Q: What does DFT (PBEsol) give for NiZnAs (F-43m)?
A: The unit-cell volume (12 atoms) is 175.9 Å³.

Q: What does DFT (PBEsol) give for FeCo<sub>2</sub>Ni (I-4m2)?
A: The unit-cell volume (Z = 2) is 84.50 Å³.

Q: What does DFT (PBE) give for Au2S3 (Fdd2)?
A: The unit-cell volume (40 atoms) is 860.2 Å³.

Q: What does DFT (r2SCAN) give for LiPuZrS<sub>4</sub> (Imma)?
A: The unit-cell volume (Z = 4) is 675.4 Å³.

Task: estimate the r2SCANh result for Hg<sub>8</sub>Zn<sub>7</sub>SnO<sub>16</sub> (C2/m).
Answer: unit-cell volume 874.2 Å³, number of formula units Z 2 and volume per atom 13.66 Å³

Task: estimate the PET-OMat-S (machine-learned potential) result for CaV<sub>2</sub>O<sub>5</sub> (Pmmn).
Answer: unit-cell volume 211.1 Å³, number of formula units Z 2 and volume per atom 13.19 Å³

Task: estimate the MACE-MPA-0+D3(BJ) (machine-learned potential) result for HfSiC<sub>2</sub> (P6<sub>3</sub>mc).
Answer: unit-cell volume (8 atoms) 105.3 Å³ and volume per atom 13.16 Å³

Task: estimate the r2SCAN+rVV10 result for CsPuCl<sub>6</sub> (C2/m).
Answer: unit-cell volume (16 atoms) 535.2 Å³

Q: What does rSCAN give for Cu<sub>2</sub>GeTeSe<sub>2</sub> (Cmc2<sub>1</sub>)?
A: The unit-cell volume (24 atoms) is 557.0 Å³ and the volume per atom is 23.21 Å³.

Task: estimate the PBE+U result for Ba<sub>2</sub>Sr<sub>3</sub>Cr<sub>5</sub>O<sub>15</sub> (P4mm).
Answer: unit-cell volume 302.8 Å³ and number of atoms in the cell 25

Q: What does SevenNet-0 (machine-learned potential) give for GaAl<sub>2</sub>BP<sub>4</sub> (P3m1)?
A: The unit-cell volume is 146.5 Å³, the number of formula units Z is 1 and the volume per atom is 18.32 Å³.

Q: What does TPSS give for Sr<sub>2</sub>Ti<sub>3</sub>O<sub>8</sub> (C2/m)?
A: The unit-cell volume is 351.9 Å³ and the number of atoms in the cell is 26.